With hybrid DFT (HSE06), we obtain for NaTlFe2Br8 (space group C2/m) a size of the largest magnetic moment inside any iron atomic sphere of 3.92 μ_B and a size of the largest magnetic moment inside any bromine atomic sphere of 0.14 μ_B.